{"compound": "Chevrel-phase SrMo6S8", "method": "r²SCAN", "E_above_hull [meV/atom]": 0.0, "cohesive energy [eV atom⁻¹]": 5.00, "density of states at the Fermi energy [per eV per atom]": 0.36, "band value of the electronic specific heat coefficient [mJ/(mol K²)]": 12.9, "density [g cm⁻³]": 5.25}